KAgH3 (I4/mmm) | DFT (PBEsol) | unit-cell volume: 251.0 Å³ | number of formula units Z: 4
SiSe₂ (I4̄2d, #122) | PET-MAD-S 1.6+D3(BJ) (machine-learned potential) | unit cell volume: 303.2 Å³ | number of atoms in the cell: 12 | volume per atom: 25.26 Å³